DFT results

SrLa2Zn (space group P4/mmm) / DFT-r2SCAN / elastic constant (C11): 51.9 GPa / elastic constant (C12): 22.0 GPa / elastic constant (C13): 14.9 GPa / elastic constant (C33): 38.5 GPa / elastic constant (C44): 15.8 GPa / elastic constant (C66): 15.2 GPa
Hg2CdZnS4 (space group I-42m, No. 121) / DFT-r2SCAN / elastic constant (C11): 78.6 GPa / elastic constant (C12): 56.5 GPa / elastic constant (C13): 56.3 GPa / elastic constant (C33): 76.6 GPa / elastic constant (C44): 27.1 GPa / elastic constant (C66): 28.4 GPa
Ba2AuAl2 (space group C2/c) / DFT-r2SCAN / elastic constant (C11): 50.5 GPa / elastic constant (C12): 20.2 GPa / elastic constant (C13): 22.0 GPa / elastic constant (C22): 62.7 GPa / elastic constant (C23): 17.9 GPa / elastic constant (C33): 88.3 GPa
Ca4Si2O7F2 (space group P21/c) / DFT-r2SCAN / elastic constant (C44): 50.4 GPa / elastic constant (C55): 50.5 GPa / elastic constant (C66): 59.5 GPa / elastic constant (C15): 5.1 GPa / elastic constant (C25): -1.2 GPa / elastic constant (C35): 2.2 GPa
K3BiAs6Se12 (space group P-3, No. 147) / r2SCAN+rVV10 / elastic constant (C11): 47.5 GPa / elastic constant (C12): 14.2 GPa / elastic constant (C13): 9.8 GPa / elastic constant (C33): 23.0 GPa / elastic constant (C44): 8.9 GPa / elastic constant (C14): 0.9 GPa
LaY6Te8 (space group Fm-3m, No. 225) / r2SCAN+rVV10 / elastic constant (C11): 146 GPa / elastic constant (C12): 14.6 GPa / elastic constant (C44): 20.2 GPa
C2H8Br3CuNO (space group P-1, No. 2) / r2SCAN+rVV10 / elastic constant (C11): 36.5 GPa / elastic constant (C12): 13.4 GPa / elastic constant (C13): 13.1 GPa / elastic constant (C22): 22.1 GPa / elastic constant (C23): 13.7 GPa / elastic constant (C33): 22.1 GPa
CaY2O4 (space group Fd-3m, No. 227) / DFT-r2SCAN / elastic constant (C11): 167 GPa / elastic constant (C12): 96.9 GPa / elastic constant (C44): 62.6 GPa
LaZrS3 (space group Cmcm, No. 63) / DFT-r2SCAN / elastic constant (C11): 164 GPa / elastic constant (C12): 60.5 GPa / elastic constant (C13): 55.3 GPa / elastic constant (C22): 116 GPa / elastic constant (C23): 73.2 GPa / elastic constant (C33): 175 GPa
Ni2RhInB (space group P4/mmm, No. 123) / DFT-r2SCAN / elastic constant (C11): 326 GPa / elastic constant (C12): 131 GPa / elastic constant (C13): 110 GPa / elastic constant (C33): 388 GPa / elastic constant (C44): 23.5 GPa / elastic constant (C66): 59.5 GPa
Y2Mo2C3 (space group C2/m, No. 12) / DFT-r2SCAN / elastic constant (C46): -13.7 GPa
Sc2Ru3Zn (space group R-3m, No. 166) / DFT-r2SCAN / elastic constant (C11): 259 GPa / elastic constant (C12): 160 GPa / elastic constant (C13): 98.3 GPa / elastic constant (C33): 253 GPa / elastic constant (C44): 44.6 GPa / elastic constant (C14): 15.5 GPa
RuPd7 (space group Fm-3m, No. 225) / DFT-r2SCAN / elastic constant (C11): 220 GPa / elastic constant (C12): 168 GPa / elastic constant (C44): 84.8 GPa
chalcopyrite ZnSiSb2 / r2SCAN+rVV10 and r2SCAN / elastic constant (C11): 92.5 GPa / elastic constant (C12): 42.8 GPa / elastic constant (C13): 44.2 GPa / elastic constant (C33): 91.0 GPa / elastic constant (C44): 45.5 GPa / elastic constant (C66): 44.5 GPa
BaCoF4 (space group Cc, No. 9) / PBEsol+U / elastic constant (C46): -0.3 GPa
Hf4Fe2Sn5 (space group P2/m) / DFT-r2SCAN / elastic constant (C44): 44.4 GPa / elastic constant (C55): 47.0 GPa / elastic constant (C66): 44.8 GPa / elastic constant (C15): -11.2 GPa / elastic constant (C25): 10.9 GPa / elastic constant (C35): -1.2 GPa